First-principles data

[r2SCAN meta-GGA] ordered Ga0.5Al0.25In0.25P (Cm, #8): mean distance from Al to its 4 nearest neighbours = 2.449 Å, mean distance from In to its 4 nearest neighbours = 2.553 Å
[HSE06 hybrid DFT] ordered Sr3Al0.5Ga1.5As4 (P1, #1): mean distance from Al to its 4 nearest neighbours = 2.492 Å